Simulation summary

Ti4GeN3 (space group P63/mmc) by DFT-r2SCAN (remark: the crystal is unstable) → energy liberated by reaction with solid Al 0.91 eV per Al atom